Simulation summary

WPt4 [I4/m] by DFT (r2SCAN) → magnetic moment per formula unit 0.00 μB
monoclinic AlO5SrTa [C2/c] by DFT (r2SCAN) → magnetic moment per formula unit 0.00 μB
tetragonal Cl4FeRa [I4122] by r2SCAN+U+rVV10 → net moment 0.00 μB/formula unit
rhombohedral AsSr2 [R-3m] by optB86b-vdW → net moment 0.00 μB/formula unit
LaPaO4 [I41/amd] by hybrid DFT (HSE06) → net moment 0.00 μB/formula unit
cubic Br6MnTl2 [Fm-3m] by hybrid DFT (HSE06) (remark: another spin order may be lower) → total magnetic moment per formula unit 3.00 μB
cubic AlFe2Re [F-43m] by DFT (r2SCAN) (remark: another spin order may be lower) → total magnetic moment per formula unit 4.83 μB
orthorhombic AsN50Ta29 [Amm2] by DFT (r2SCAN) → total spin moment 0.00 μB/formula unit
triclinic Os2S3Si [P-1] by r2SCAN+rVV10 → magnetic moment 0.00 μB per formula unit
Co3PO4F3 [R3] by DFT (PBE) (remark: another spin order may be lower) → net moment m per formula unit 9.00 μ_B
tetragonal Co4Rh5Zr [P4/m] by DFT (r2SCAN) → total magnetic moment 11.02 μB per formula unit
MgPt7Ge2 [I4/mmm] by DFT (r2SCAN) → magnetic moment 0.00 μB/formula unit
cubic AlCo2Ge [Fm-3m] by DFT (r2SCAN) → magnetic moment 1.34 μB per formula unit
triclinic C16H32CoN2O16P4 [P-1] by r2SCAN+rVV10 → total spin moment 3.00 μB/formula unit
LuMn2Si2 [I4/mmm] by WC (remark: other calculations of this phase find no net moment) → total magnetic moment per formula unit 3.33 μB
RaGa2 [P6/mmm] by DFT (r2SCAN) → net moment m per formula unit 0.00 μ_B